Computed values

1. zinc-blende GaP (F-43m), S on P's site next to a vacancy of P: HSE (remark: S_P–v_P(-2) can rearrange into a lower defect; S_P–v_P can rearrange into a lower defect; v_P(-3) can rearrange into a lower defect; v_P can rearrange into a lower defect; a lower state of v_P(-3) may be missing) complex binding energy (isolated defects minus complex) for S<sub>P</sub>[+] + V<sub>P</sub>[3−] → (S<sub>P</sub>–V<sub>P</sub>)[2−] 1.18 eV